{"formula": "BaAg₅Se₄", "sg": "Immm", "xc": "r2SCAN+rVV10", "bare conduction-electron plasma energy Ep [eV]": 2.37, "minimum principal-axis bare plasma energy ħω_p,min [eV]": 0.67, "lowest plasmon frequency [eV]": 12.47, "solar energy absorption of an opaque layer [%]": 72, "visible light transmittance of a 10 nm film [%]": 68, "hyperbolic bandwidth [eV]": 0.34}
{"formula": "C₁₃H₈O₃S", "sg": "C2/c", "xc": "r2SCAN+rVV10", "electron effective mass along a direction 7° from [100] [m_e]": 1.1, "conduction-band effective mass at 7° from the normal to the (001) plane [m_e]": 9.5, "electron effective mass along the b axis [m_e]": 24}
{"formula": "RbAc₅Se₈", "sg": "I-4", "xc": "r2SCAN+rVV10", "E above hull [meV/atom]": 0.0, "crystal binding energy relative to isolated atoms [eV per atom]": 5.29, "theoretical density [g/cc]": 7.35, "energy of formation including the spin-orbit interaction [eV per atom]": -2.314}
{"formula": "CsMgTiBr6", "sg": "C2", "xc": "r2SCAN+U+rVV10", "valence band effective density of states Nv at 300 K [cm⁻³]": 4.9e+20, "VB1–VB2 splitting in the spin channel of the VBM [eV]": 1.09, "energy spacing ΔE between the α- and β-spin valence-band tops [eV]": 1.13}
{"formula": "La₂N₂S", "sg": "C2/c", "case": "temp. 300 K", "xc": "DFT-r2SCAN", "lattice thermal conductivity along the a axis [W/m·K]": 3.1, "κ_lat (b axis) [W/m·K]": 3.4, "κL,c [W/m·K]": 3.5}
{"formula": "Ba₄SiGeS₄Se₄", "sg": "Pm", "xc": "DFT-r2SCAN", "static relative permittivity": 11.6}
{"formula": "Na₃AlAs₂", "sg": "Ibam", "case": "p-type carriers", "xc": "HSE06 with spin–orbit coupling", "highest power factor normalised by the relaxation time at 300 K [×10¹⁰ W/(m K² s)]": 22, "highest power factor normalised by the relaxation time at 600 K [×10¹⁰ W/(m K² s)]": 39, "highest power factor normalised by the relaxation time at 900 K [×10¹⁰ W/(m K² s)]": 45}
{"formula": "Sc₂Pt₂CuZn", "sg": "Ibam", "xc": "DFT-r2SCAN", "EFG Vzz (Sc) [×10²¹ V/m²]": 1.28, "Sc-site field-gradient asymmetry parameter": 0.02, "Sc NQCC (absolute value) [MHz]": 6.81, "highest Sc NQR frequency [MHz]": 1.46, "EFG Vzz (Cu) [×10²¹ V/m²]": 1.32, "Cu-site field-gradient asymmetry parameter": 0.74}
{"formula": "RbAu₃Si", "sg": "R3m", "case": "+0.5% (11-20) biaxial strain", "xc": "N12", "lowest optical phonon frequency at Γ (imaginary shown as negative) [cm^-1]": 36.48}
{"formula": "BiMg2SbO6", "sg": "R3", "xc": "DFT-r2SCAN", "average net Bader charge per Bi atom [e]": 1.97, "average net Bader charge per Mg atom [e]": 1.76, "average net Bader charge per Sb atom [e]": 3.00, "average net Bader charge per O atom [e]": -1.41}
{"formula": "chalcopyrite AgAlS₂", "xc": "DFT-r2SCAN", "r2SCAN Boltzmann-transport lattice thermal conductivity κl along the best-conducting direction at 300 K [W/m·K]": 1.20}
{"formula": "La₂Zr₂O₇(110) [Fd-3m] on top of HfPdSn(110) [F-43m]", "xc": "r2SCAN+rVV10 with HSE06 band edges", "Ev(La₂Zr₂O₇) - Ev(HfPdSn) [eV]": -3.58, "Ec(La₂Zr₂O₇) - Ec(HfPdSn) [eV]": 1.38}
{"formula": "CsSrNp2O7", "sg": "C2/m", "xc": "r2SCAN+U", "average Bader volume of Cs [Å³]": 38.5, "average Bader volume of Sr [Å³]": 16.8, "average Bader volume of Np [Å³]": 15.1, "average Bader volume of O [Å³]": 16.2}
{"formula": "Rh2Cu", "sg": "P-3m1", "xc": "DFT-r2SCAN", "C11 [GPa]": 430, "C12 [GPa]": 149, "C13 [GPa]": 141, "C33 [GPa]": 396, "C44 [GPa]": 86.4, "C14 [GPa]": -34.4}
{"formula": "ZrFe2Si2", "sg": "I4/mmm", "case": "elements: metals", "xc": "DFT-r2SCAN", "lowest energy change on exchanging the positions of two dissimilar atoms [eV]": 2.14}
{"formula": "Fe₂Se₃", "sg": "R-3", "xc": "DFT-PBEsol", "net spin moment [Bohr magnetons per atom]": 0.37}
{"formula": "HgZnTe2", "sg": "P3m1", "case": "Sb substituting for Te (next to 4 Hg), 1 in 16", "xc": "vdW-DF2", "substitutional energy [eV]": 0.63}
{"formula": "orthorhombic BaCl2", "sg": "Pnma", "case": "(100) surface", "xc": "r2SCAN+rVV10", "surface energy per unit area [J m-2]": 0.43}
{"formula": "melt-quenched amorphous Si₃₃.₃₃O₆₆.₆₇", "case": "silicon-site osmium, site average, EF = 0 at the VBM, chemical potentials from hcp Os and elemental Si", "xc": "DFT-r2SCAN", "remark": "the same calculation in HSE06 failed its lab check; a learned potential made the glass", "formation energy in charge state +2 [eV]": 6.83, "formation energy in charge state +1 [eV]": 6.77, "formation energy in charge state 0 [eV]": 8.75, "formation energy in charge state -1 [eV]": 12.46, "formation energy in charge state -2 [eV]": 18.62}
{"formula": "tetragonal Ru₂Si₃", "case": "p-type carriers", "xc": "HSE06 with spin–orbit coupling", "highest power factor normalised by the relaxation time at 300 K [×10¹⁰ W/(m K² s)]": 5.3, "highest power factor normalised by the relaxation time at 600 K [×10¹⁰ W/(m K² s)]": 13, "highest power factor normalised by the relaxation time at 900 K [×10¹⁰ W/(m K² s)]": 22}
{"formula": "CeAuSn", "sg": "P6₃/mmc", "xc": "DFT-r2SCAN", "calculated E_gap with SO coupling [eV]": 0.00}
{"formula": "Tl₂InI₃", "sg": "Immm", "xc": "r2SCAN+rVV10 shifted to the HSE06 gap", "refractive index na at 589 nm": 2.81, "nb(589 nm)": 2.83, "real part of the refractive index for E ∥ c at 589 nm": 2.81}
{"formula": "melt-quenched amorphous Sb₃₆Ge₂₈Se₃₆", "xc": "r2SCAN+rVV10", "remark": "a learned potential made the glass; this method failed its lab check; its conductivities tend to be low", "κ at 300 K in the Allen-Feldman model [W/m·K]": 0.163, "thermal diffusivity D at T = 300 K [mm²/s]": 0.119}
{"formula": "Ba₂InGaS₅", "sg": "Cmc2₁", "xc": "r2SCAN+rVV10 and r2SCAN", "C44 [GPa]": 19.3, "C55 [GPa]": 35.7, "C66 [GPa]": 29.8}
{"formula": "Zr₂Nb₂Au", "sg": "I4/mmm", "xc": "DFT-r2SCAN", "Nb NQCC (absolute value) [MHz]": 47.6, "highest Nb NQR frequency [MHz]": 7.94}
{"formula": "Ti4GeSi7", "sg": "I212121", "xc": "DFT-r2SCAN", "average linear thermal expansion coefficient at 1000 K [ppm/K]": 11.3, "average linear thermal expansion coefficient at 1300 K [ppm/K]": 11.4}
{"formula": "FeInHf₂O₆", "sg": "P2₁/c", "xc": "r2SCAN+U", "calculated electronic band gap [eV]": 1.73}
{"formula": "Rh10As4P", "sg": "R-3m", "xc": "DFT-r2SCAN", "Rh 4d PDOS at EF (states/eV/Rh atom)": 0.39, "As 4s PDOS at EF (states/eV/As atom)": 0.035, "As 4p PDOS at EF (states/eV/As atom)": 0.14, "P 3p PDOS at EF (states/eV/P atom)": 0.14}
{"formula": "SrCaZnAsP (1 0 0)", "sg": "Cmc2₁", "case": "SrCaZnAsP termination above SrCaZnAsP", "xc": "DFT-r2SCAN", "Ca surface-atom displacement along the outward normal, referenced to the slab center [angstrom]": -0.23, "As surface-atom displacement along the outward normal, referenced to the slab center [angstrom]": 0.17, "Sr surface-atom displacement along the outward normal, referenced to the slab center [angstrom]": -0.06, "Zn surface-atom displacement along the outward normal, referenced to the slab center [angstrom]": -0.08, "P surface-atom displacement along the outward normal, referenced to the slab center [angstrom]": -0.10}
{"formula": "Ag₂InGaSSe₃", "sg": "P1", "xc": "DFT-PBEsol", "lowest optical phonon frequency at Γ (imaginary shown as negative) [cm^-1]": 23.03}
{"formula": "Na₂Co(SeO₄)₂·2H₂O", "sg": "P-1", "case": "temp. 300 K", "xc": "r2SCAN+U", "phonon thermal conductivity [W/m·K]": 1.9, "lattice thermal conductivity without isotope scattering [W/m·K]": 1.9, "lattice thermal conductivity κL for 100 nm grains [W/m·K]": 1.7, "phonon thermal diffusivity Dph [mm²/s]": 0.77, "isochoric heat capacity per unit volume [MJ/(m³ K)]": 2.49}
{"formula": "FeAuAl₂", "sg": "P4/mmm", "xc": "DFT-r2SCAN", "bare conduction-electron plasma energy Ep [eV]": 4.99, "minimum principal-axis bare plasma energy ħω_p,min [eV]": 3.84, "lowest plasmon frequency [eV]": 18.42, "plasmonic figure of merit −ε′/ε″ at 633 nm": 0.08, "solar energy absorption of an opaque layer [%]": 42, "visible light transmittance of a 10 nm film [%]": 27}